Calculated properties

Calculations on the 119Sn Mössbauer spectrum of Ba2SnBi3 [Pnma] with r²SCAN+rVV10 yield an isomer shift against CaSnO3 or SnO2 (Sn) of 2.50 mm/s, a quadrupole splitting (Sn) of 0.91 mm/s, a field gradient Vzz (Sn) of -10.9 ×10²¹ V/m² and a field gradient's asymmetry (Sn) of 0.22.
Calculations on monoclinic lanthanum dititanate [No. 12] (calculated at 600 K) with r2SCAN yield a lattice thermal conductivity within one 100 nm grain (a) of 2.7 W/(m K), a lattice thermal conductivity within one 100 nm grain (b) of 1.4 W/(m K) and a lattice thermal conductivity within one 100 nm grain (c) of 1.6 W/(m K).
Calculations on Ti2Ni9Pd [P4/mmm] with r2SCAN yield a states at the Fermi level of 0.85 per eV per atom.
Calculations on orthorhombic Mg5(BO3)3F [No. 62] with r2SCAN yield a rms displacement at 298 K (O, a) of 0.075 Å, a rms displacement at 298 K (O, b) of 0.072 Å, a rms displacement at 298 K (O, c) of 0.065 Å, a rms displacement at 298 K (F, a) of 0.082 Å, a rms displacement at 298 K (F, b) of 0.076 Å and a rms displacement at 298 K (F, c) of 0.089 Å.
With PBE0, we obtain for monoclinic Y2O2(O2) [No. 12] a computed least direct gap of 6.63 eV, a density of 5.22 g/cm³ and an energy above competing phases of 25 meV/atom.
Calculations on rhombohedral YScO2 [No. 166] (pressurized to 12 GPa) with HSE06 yield a lowest optical phonon at the zone centre (negative if imaginary) of 146.5 cm⁻¹.
With HSE06, we obtain for tetragonal K2CdSnS4 [No. 121] a computed smallest direct gap of 3.310 eV.
With HSE06, we obtain for TiPtSi [F-43m] a computed smallest direct gap of 2.636 eV.
With r2SCAN, we obtain for tetragonal Sc2CoSn2 [No. 141] a colour CIELAB (L*) of 76, a colour CIELAB (a*) of 0.00, a colour CIELAB (b*) of 0.00 and a colour CIELAB (C*) of 0.00.
With r2SCAN, we obtain for orthorhombic ordered Cd0.5Zn0.5Te [No. 26] ([100]–[001] shear strain: +4.5%) a mean distance to the nearest neighbour of 2.693 Å, a shortest distance from Zn to its first shell of neighbours of 2.645 Å and a longest distance from Zn to its first shell of neighbours of 2.683 Å.
Calculations on orthorhombic Nb2Mo4Si5 [No. 72] with r2SCAN yield a mean Bader charge (Nb) of 1.06 e, a mean Bader charge (Mo) of 0.20 e and a mean Bader charge (Si) of -0.58 e.
Calculations on Br on Cl's site in C13H11ClCuN3 [Cmc21] (in equilibrium with the phases into which the crystal would decompose) with r²SCAN+rVV10 with HSE06 band edges yield a formation energy with Fermi level in mid gap of 0.02 eV.